Computed values

DFT-r2SCAN run on (100)-oriented ZnTa2O6 surface (No. 44), terminated by 2 O, with ZnTa2O2 beneath finished: surface energy = 1.08 J/m²
r²SCAN+rVV10 run on (001)-oriented Fr4Sr3CaBi4 surface (No. 129) finished: surface energy = 0.19 J/m²
vdW-DF-cx run on (001)-oriented HfTaSi surface (No. 139), 21.7 Å film finished: surface energy = 2.32 J/m²
DFT-r2SCAN run on inverse Heusler Fe2CoSi (F-43m), (111) surface finished: surface energy = 2.56 J/m²